crystal & symmetry & method & result \\
\hline
ZrTiGe2O8 & I-4 & LDA & unit cell volume 233.1 Å³; number of formula units Z 2 \\
TiAgCu$_{4}$ & F-43m, No. 216 & GGA-PBEsol & unit-cell volume 310.8 Å³; number of atoms in the cell 24; volume per atom 12.95 Å³ \\
KAuO2 & I41/a & r²SCAN & cell volume V 514.6 Å³; number of formula units Z 8 \\
BeAu2GeO4 & I-4 & SevenNet-0 (machine-learned potential) & unit cell volume (Z = 2) 200.8 Å³ \\
In$_{4}$BiSb$_{2}$Se & I-42m, No. 121 & r2SCAN+SOC & unit-cell volume 575.1 Å³; number of formula units Z 2 \\
CaSc5Zn6 & Immm & r²SCAN & cell volume V 461.0 Å³; number of atoms in the cell 24; volume per atom 19.21 Å³ \\
BeZnGeTe$_{4}$ & I-4, No. 82 & GGA-PBEsol & unit cell volume 386.2 Å³; number of atoms in the cell 14 \\
YPtNi & Imma, No. 74 & r2SCAN+rVV10 & volume of the conventional unit cell (12 atoms) 199.9 Å³ \\
TaSnPt$_{2}$Te$_{8}$ & P2/m, No. 10 & GGA-PBEsol & volume of the unit cell 321.9 Å³; number of formula units Z 1 \\
TiIrCoAl & F-43m, No. 216 & MACE-MPA-0 (machine-learned potential) & volume of the conventional unit cell 218.7 Å³; number of atoms in the cell 16; volume per atom 13.67 Å³ \\
Cs2AgSbBr6 double perovskite & Fm-3m & PET-OMAD-S (machine-learned potential) & volume of the unit cell 1361 Å³; number of formula units Z 4; volume per atom 34.02 Å³ \\
Si$_{5}$C$_{3}$SnGe & Cm, No. 8 & GGA-PBEsol & cell volume (20 atoms) 295.1 Å³; volume per atom 14.76 Å³ \\